HSE06 + SOC predicts that YIr4B4 (P42/n) has a undoped conductivity over relaxation time (a, 300 K) of 45 ×10¹⁸ per Ω m s, a undoped conductivity over relaxation time (a, 600 K) of 45 ×10¹⁸ per Ω m s, a undoped conductivity over relaxation time (a, 900 K) of 46 ×10¹⁸ per Ω m s, a undoped conductivity over relaxation time (c, 300 K) of 250 ×10¹⁸ per Ω m s, a undoped conductivity over relaxation time (c, 600 K) of 250 ×10¹⁸ per Ω m s and a undoped conductivity over relaxation time (c, 900 K) of 240 ×10¹⁸ per Ω m s.
DFT (LDA) gives AgSe (I4/m, tetragonal) (-2.4% uniaxial strain along [001]) a density of states within about 0.2 eV of the Fermi level of 0.335 states/eV per atom.
r2SCAN+D3(BJ) gives gray As (R-3m) a lowest optical phonon at the zone centre (negative if imaginary) of 188.0 cm⁻¹.
r2SCAN+rVV10 predicts that MgO(100) [Fm-3m]/ScNiSb(110) [F-43m] has a work of separation of 0.822 J/m², a shortest distance across of 2.25 Å and an interface dipole of -1.85 eV.